Simulation summary

| compound | symmetry | system | method | remark | result |
|---|---|---|---|---|---|
| Y₈NiPd₂ | C2/m, no. 12 | - | r2SCAN | - | C11 85.1 GPa; C12 34.6 GPa; C13 47.1 GPa; C22 92.8 GPa; C23 39.0 GPa; C33 84.9 GPa |
| R-3m Th3N4(0001) on Fm-3m CaS(100) | - | - | r²SCAN+rVV10 with HSE06 band edges | - | valence band step from CaS to Th₃N₄ 0.934 eV; conduction band step from CaS to Th₃N₄ -0.227 eV |
| Pd₁₂Au₃In | P4/mmm, no. 123 | - | HSE06 | - | computed energy band gap 0.00 eV |
| Ruddlesden-Popper SrLa₂Al₂O₇ | I4/mmm, no. 139 | - | r2SCAN | - | Sr-site Vzz 3.01 ×10²¹ V/m²; EFG asymmetry (Sr) 0.00; abs(CQ) for Sr 22.2 MHz; highest nuclear quadrupole resonance frequency of strontium 3.70 MHz; La-site Vzz -12.2 ×10²¹ V/m²; EFG asymmetry (La) 0.00 |
| CaZn2 | P6/mmm | - | r2SCAN | - | Ca-site Vzz -0.93 ×10²¹ V/m²; EFG asymmetry (Ca) 0.00; abs(CQ) for Ca 0.922 MHz; highest nuclear quadrupole resonance frequency of calcium 0.198 MHz; Zn-site Vzz 7.61 ×10²¹ V/m²; EFG asymmetry (Zn) 0.00 |
| LaBi3Mn4O12 | Pm | - | r²SCAN+U | - | average electron effective mass 1.20 m0 |
| perovskite CaTcO₃ | - | - | r2SCAN | - | mean atomic spin moment of technetium including its induced spin density 2.61 μB |
| Sc₄Pd₂Al(0001) | R3̄m, no. 166 | 7.3 Å thin film | r2SCAN | - | surface energy per unit area 0.99 J m⁻² |
| BaPdTe | P6₃/mmc, no. 194 | - | r²SCAN+rVV10 shifted to the HSE06 gap | - | long-wavelength refractive index 3.19; electronic part of the relative permittivity (εel) 10.2; RI at 589 nm 3.84; long-wavelength birefringence 0.544; optical anisotropy Δn (589 nm) 0.754; photon energy at which the direct absorption coefficient reaches 1 μm⁻¹ 0.86 eV |
| InGaSeTe | - | sheet | HSE06 | - | computed max. energy gap near EF 1.312 eV; computed HOMO-LUMO gap 1.312 eV |
| K₂Rb₃AuO₂Te | Pmm2, no. 25 | - | HSE06 | - | ρ_calc 3.903 g/cm^3; ⟨dNN⟩ 2.620 Å; lattice parameter along the a axis 5.577 Å; unit-cell edge length b 5.687 Å; cell parameter along the c axis 9.271 Å; average distance d_avg from K to the 2 nearest atoms 2.718 Å |
| CaIr₂O₆(0001) | P3̄1m, no. 162 | terminated by half a plane of Ca, with 3 O beneath, from the bulk band edges | r2SCAN | - | surface ionization potential 6.18 eV |
| hexagonal MoS₂(0001) covered by Ca₄P₂O(001) | - | - | r²SCAN+rVV10 | - | work of separation W_sep 0.554 J m⁻²; shortest interatomic distance across the interface 2.86 Å; interface dipole barrier -1.14 eV |
| PbSiGe₆ | I4̄, no. 82 | - | PBEsol | - | electronic density of states near the Fermi level (within about 0.2 eV) 0.033 states/eV per atom |
| Zn0.875Ni0.125O | P63mc | random alloy | r2SCAN | - | E_form -1.53 eV per atom |
| LiMg₂RuH₇ | P6₃/mmc, no. 194 | copper-on-magnesium substitution | r²SCAN with HSE06 band edges | further charges may be stable | 0–0 transition energy for electron capture starting from charge state +3 3.28 eV; Franck–Condon shift for electron capture at charge +3 1.48 eV; avg. phonon energy (e⁻ capture at q = +3) 64 meV; configuration-coordinate crossing-point barrier for electron capture by the +3 charge state 0.55 eV; emission peak energy for radiative electron capture in charge state +3 1.80 eV; emission FWHM at room temperature for electron capture in charge state +3 0.79 eV |
| LiBaScCl₆ | P3̄1c, no. 163 | - | HSE06 | - | computed energy band gap 5.74 eV |
| SrPd₆Ga₄ | P6̄m2, no. 187 | - | r2SCAN | - | volume-normalized absorption cross section of a small nanosphere in water (400–700 nm) 19 μm²/μm³; volume-normalized absorption cross section of a small nanosphere in water (700–1350 nm) 5.1 μm²/μm³ |
| YNi₃Al₉ | R32, no. 155 | neutral yttrium vacancy, Y-rich growth conditions | r2SCAN | - | unrelaxed E_form 4.12 eV; change in net magnetisation 0.0 μB |
| CsBiCuF6 | P1 | - | HSE06 | - | maximum absolute local magnetic moment on Cu (atomic-sphere integration) 0.81 μB |
| CaY₂Ag₂ | P4/mbm, no. 127 | - | r2SCAN | - | ρλ along the worst axis 22.0 ×10⁻¹⁶ Ω m² |
| Ra₄CoRe₂O₁₂ | R3̄m, no. 166 | - | r²SCAN+U | - | electron mass m* in the basal (ab) plane 1.8 m0; effective electron mass in the c direction 8.2 m0 |
| La₃NiAl₃Si₂ | P6̄2m, no. 189 | - | r2SCAN | - | E_form -0.63 eV per atom |
| CsIn3 | I-4m2 | - | r2SCAN | - | computed energy band gap 0.15 eV |